Calculated properties

compound, space group, functional, remark, formation energy [eV per atom]
Ca6AgZn5, "Cmmm, #65", r2SCAN meta-GGA, -, -0.23
L10 VIr, P4/mmm, SCAN, -, -0.70
RbLiReBr6, "P-31c, #163", r2SCAN+rVV10, -, -1.05
CsCdInTe3, "C2/c, #15", optB88-vdW, -, -0.66
LuYO3, "P21/m, #11", DFT (PBEsol), -, -3.44
PtAlSi, "F-43m, #216", SG4, -, -0.75
Cd2GeSiN4, "I-4, #82", r2SCAN meta-GGA, -, -0.41
Ca2IrIn3, "P63/mmc, #194", r2SCAN meta-GGA, -, -0.54
SrTiF6·2H2O, "P21/c, #14", r2SCAN meta-GGA, -, -2.71
defect chalcopyrite CdIn2Te4, -, r2SCAN+rVV10, -, -0.47
MgIr5Al4, "P4/mmm, #123", r2SCAN meta-GGA, -, -0.96
A-site-ordered perovskite CaMn3V4O12, -, r2SCAN meta-GGA, -, -2.57
BeHfTe, "Cmcm, #63", r2SCAN meta-GGA, -, -0.66
TaRu2Cd, "Fm-3m, #225", r2SCAN+rVV10, -, -0.14
Zr5AlSn3, "P63/mcm, #193", r2SCAN meta-GGA, -, -0.66
C11H9N3O, "P-1, #2", r2SCAN+rVV10, -, -0.07
Ca2SnIrO6, P21/c, r2SCAN meta-GGA, -, -2.14
HfMnCo2Ir2Ga2, "P-4m2, #115", r2SCAN meta-GGA, -, -0.56
YZrMn4Ge4, "P4/mmm, #123", r2SCAN meta-GGA, -, -0.48
VWMo2, P4/mmm, r2SCAN meta-GGA, -, -0.10
InGaAl4N2As4, "C2/m, #12", vdW-DF-cx, doubtful: it includes the strain energy of another functional's geometry, -0.28
Pb4SSe2Te, "P4/mmm, #123", SG4, -, -0.44
C6H6Se6, P21/c, r2SCAN+SOC, doubtful: it includes the strain energy of another functional's geometry, 0.18
CaOs2Al3, "P4/mmm, #123", SevenNet-0 (machine-learned potential), -, -0.35
Sr3AgSn3, "C2/m, #12", r2SCAN meta-GGA, -, -0.70
SO2, "Aea2, #41", HSE06+D3(BJ), doubtful: it includes the strain energy of another functional's geometry, -1.13
Ba2Zn3, P-3m1, PBEsol+D3(BJ), -, -0.11
Ni4Pd2InSn, "Amm2, #38", DFT (PBEsol), -, -0.25
BaPtIrSi2, I-4m2, HSE06 hybrid DFT, doubtful: it includes the strain energy of another functional's geometry, -0.88
Sc6RhN4, "I4/mmm, #139", r2SCAN meta-GGA, -, -1.78
antiperovskite Y3AlC, -, r2SCAN meta-GGA, -, -0.53
BeCdSnSiP4, I-4, DFT (PBEsol), -, -0.17